V3CAs (Cmcm), compare: mixture; LDA against the same mixture; formation energy with respect to competing phases (LDA) -17 meV per atom
MgZr2Ni2 (P4/mbm), compare: mixture; LDA against the same mixture; formation energy with respect to competing phases (LDA) -14 meV per atom
U2ONS2 (P-4m2), compare: mixture; LDA against the same mixture; formation energy with respect to competing phases (LDA) 9 meV per atom
Ba2NiTaO6 (R-3m), compare: mixture; LDA against the same mixture; formation energy with respect to competing phases (LDA) 42 meV per atom
ScCoSi2 (Cmcm), compare: mixture; LDA against the same mixture; formation energy with respect to competing phases (LDA) 67 meV per atom
Na2Mn3Cl8 (R-3m), compare: mixture; LDA against the same mixture; formation energy with respect to competing phases (LDA) 7 meV per atom
CaAl2O4 (P21/m), compare: mixture; LDA against the same mixture; formation energy with respect to competing phases (LDA) -65 meV per atom
BaSrS2 (R-3m), compare: mixture; LDA against the same mixture; formation energy with respect to competing phases (LDA) 12 meV per atom
YPd2Bi (Fm-3m), compare: mixture; LDA against the same mixture; formation energy with respect to competing phases (LDA) 96 meV per atom
CuZr3S6 (R-3), compare: mixture; LDA against the same mixture; formation energy with respect to competing phases (LDA) 24 meV per atom
beta-Ni3Sb, compare: mixture; LDA against the same mixture; formation energy with respect to competing phases (LDA) 24 meV per atom